ScAu2Sb (space group P4/mmm) by r2SCAN -> electrons per atom (filled shells, Sb 5p) 3.7, band centre from the Fermi level (filled shells, Sb 5p) -3.72 eV
SnP2O3Cl8 (space group P-1) by r2SCAN+rVV10 -> electrons per atom (filled shells, O 2p) 5.0, band centre from the valence band top (filled shells, O 2p) -3.49 eV, electrons per atom (filled shells, Cl 3p) 5.3, band centre from the valence band top (filled shells, Cl 3p) -1.99 eV
Ag2BrF2 (space group Immm) by r2SCAN -> electrons per atom (filled shells, Ag 4d) 9.7, band centre from the Fermi level (filled shells, Ag 4d) -2.34 eV, electrons per atom (filled shells, Br 4p) 5.3, band centre from the Fermi level (filled shells, Br 4p) -3.30 eV, electrons per atom (filled shells, F 2p) 5.7, band centre from the Fermi level (filled shells, F 2p) -3.57 eV
La3Ga4Si6 (space group P-3m1) by r2SCAN -> electrons per atom (filled shells, Ga 4p) 1.9, band centre from the Fermi level (filled shells, Ga 4p) -4.33 eV, electrons per atom (filled shells, Si 3p) 2.8, band centre from the Fermi level (filled shells, Si 3p) -3.29 eV